Computed values

## Na2PdS2 (Cmc21)
r2SCAN results
αe: 1.97
electron polaron binding energy Ep: 54 meV
electron-polaron mass m_pol: 1.2 m₀
Frohlich coupling strength for holes: 2.39
binding energy of the hole polaron: 66 meV
effective mass of the hole polaron: 2.9 m₀